Computed values

| Formula | Space group | Case | Method | Remark | Result |
|---|---|---|---|---|---|
| MgB | R-3m, #166 | - | r2SCAN | - | width of hyperbolic range 0.78 eV; mean interband ε2 from 800 to 2500 nm 31 |
| Nb₃B₂(100) on Ca₃SnO(110) | - | - | r²SCAN+rVV10 | - | shortest distance across 2.55 Å; interface dipole 1.90 eV |
| chalcopyrite AgGaSe₂ | I-42d, #122 | Agᵢ, at the allowed chemical potentials that minimize its formation energy | r²SCAN+rVV10 with HSE06 band edges | - | formation energy with Fermi level at valence band top (charge +1) 0.36 eV; formation energy with Fermi level at valence band top (charge 0) 1.79 eV |
| Cs2Bi2O5 | P1 | - | MACE-MPA-0 (machine-learned potential) | doubtful: it relaxed to a cell whose proportions differ from the given one's by over 8% | volume 24.3 Å³ per atom |